Calculated properties

Within r²SCAN with HSE06 band edges, substitutional La on the Ba site (LaBa) in BaZn(BO3)F [P-6] (remark: further charges may be stable) is found to have a N_unpaired (q = +1) of 0.00 and a N_unpaired (q = 0) of 1.
Within r²SCAN with HSE06 band edges, Bi vacancy in LuBiO3 [Pnma] (remark: further charges may be stable; From another starting structure this defect rearranged the whole cell, so a lower form exists, its energies are upper limits, and its levels may be wrong) is found to have a N_unpaired (q = -2) of 1 and a N_unpaired (q = -3) of 0.00.
Zn on Se's site in MgZn3Se4 [I-42m] was studied in r²SCAN with HSE06 band edges, where its N_unpaired (q = +2) equals 0.00, its N_unpaired (q = +1) equals 1, its N_unpaired (q = 0) equals 0.00 and its N_unpaired (q = -1) equals 1.
Within r²SCAN with HSE06 band edges, substitutional Cl on the S site (ClS) in IrPS [P2_13] (remark: further charges may be stable) is found to have a N_unpaired (q = +1) of 0.00 and a N_unpaired (q = 0) of 1.
A Zn-on-Ba antisite defect (ZnBa) in BaZn2Si2O7 [Cmcm] was studied in r²SCAN with HSE06 band edges, where its N_unpaired (q = +1) equals 1, its N_unpaired (q = 0) equals 0.00, its N_unpaired (q = -1) equals 1 and its N_unpaired (q = -2) equals 0.00.
An As self-interstitial (As_i) in Rb2Mg5As4 [Cmcm] was studied in r²SCAN+rVV10 with HSE06 band edges, where its N_unpaired (q = +1) equals 0.00, its N_unpaired (q = 0) equals 1 and its N_unpaired (q = -1) equals 0.00.
Substitutional Se on the I site (SeI) in RhTe6I3 [R-3c] was studied in r²SCAN+rVV10 with HSE06 band edges (remark: further charges may be stable), where its N_unpaired (q = 0) equals 1 and its N_unpaired (q = -1) equals 0.00.
A S vacancy (VS) in Mg3SeS2 [Immm] was studied in r²SCAN with HSE06 band edges (remark: further charges may be stable), where its N_unpaired (q = +2) equals 0.00, its N_unpaired (q = +1) equals 1 and its N_unpaired (q = 0) equals 0.00.